Simulation summary

We ran DFT (r2SCAN) on SrAuIn4 (space group Pmma) and found that its first-neighbor distance r(Au–In) is 2.85 Å, its first-neighbor distance r(In–In) is 3.12 Å and its first-neighbor distance r(Sr–Au) is 3.15 Å.